{"compound": "Tl₂AgCuCl₄", "space_group": "I4̄2m", "method": "r2SCAN+rVV10", "unit-cell volume [Å³]": 381.3, "number of formula units Z": 2}
{"compound": "Ta₂RuCo", "space_group": "P4/mmm", "method": "PBEsol", "remark": "not the ground state", "unit-cell volume (Z = 1) [Å³]": 58.91, "volume per atom [Å³]": 14.73}